We ran PBEsol on NaYS2 (P-3m1) and found that its cell volume (Z = 1) is 90.30 Å³. When monoclinic NbSm2Na5O8 (C2/m, no. 12) is calculated with HSE06, the cell volume is 437.8 Å³ and the number of atoms in the cell is 32. When Cs3RbSe12 (P1) is calculated with PET-OMat-S (machine-learned potential), the cell volume is 609.4 Å³, the number of formula units Z is 1 and the volume per atom is 38.08 Å³. We ran r2SCAN on hexagonal Sn2Sc6Sb (P-62m, no. 189) and found that its cell volume is 215.0 Å³ and its number of atoms in the cell is 9.